Calculated properties

| Formula | Symmetry | System | Method | Remark | Electron effective mass [electron masses] |
|---|---|---|---|---|---|
| ordered Cs0.5Na0.5BF4 | R-3, rhombohedral | - | r2SCAN | - | 0.60 |
| C14H11IN2S | P-1 | - | r2SCAN+rVV10 | - | 3.10 |
| Pb3CdSe2Te2 | R-3m, rhombohedral | +1.5% (11-20) biaxial strain | r2SCAN | - | 0.17 |
| Rb2NbSeCl5 | I4mm, tetragonal | - | optB88-vdW | doubtful | 1.83 |
| Cs2NiVS4 | C2/c | - | r2SCAN+rVV10 | - | 11.00 |
| LaAlWO6 | P312, trigonal | - | PBEsol | - | 1.17 |
| Ba4Bi2S | I4/mmm, tetragonal | - | SG4 | - | 0.08 |
| B4PAs2Sb | Pmm2, orthorhombic | - | PBEsol | - | 0.30 |
| Cu5PdCl12 | P-1 | - | r2SCAN+rVV10 | - | 18.00 |
| Al6Se5S | P3m1 | -1.5% biaxial strain in the (0001) plane | GLLB-SC | - | 0.56 |
| Rb2MgCl2Br2 | I4/mmm, tetragonal | - | PBEsol | - | 0.36 |
| CrP2O6 | C2/c, monoclinic | - | r2SCAN+U | - | 2.70 |
| C14H11NO | P21, monoclinic | - | r2SCAN+rVV10 | - | 3.80 |
| KCeUS4 | Imma, orthorhombic | - | r2SCAN+rVV10 | - | 4.30 |
| ZnIn4As4S | R3m, rhombohedral | - | r2SCAN | doubtful: the gap is so narrow that the bands may be inverted | 0.03 |
| NH4FeCl3 | P1, triclinic | - | r2SCAN+U+rVV10 | - | 42.00 |
| Au3Al2GaSe6 | C2/m | - | PBEsol | - | 0.13 |
| SmErCr2O8 | F222 | - | r2SCAN+U | - | 4.10 |
| C17H22B10 | P-1 | - | r2SCAN+D3(BJ) | doubtful | 5.66 |
| rhombohedral Pb3(PO4)2 | - | - | r2SCAN+rVV10 | - | 0.61 |
| CuC10N2H6I4Cl2 | P-1, triclinic | - | r2SCAN+rVV10 | - | 8.30 |
| TlIBr4 | C2/c, monoclinic | - | r2SCAN+rVV10 | - | 1.20 |
| TaSbO5 | C2/c, monoclinic | - | r2SCAN | - | 0.70 |
| C12H16N2O4S2 | P21, monoclinic | - | r2SCAN+rVV10 | - | 20.00 |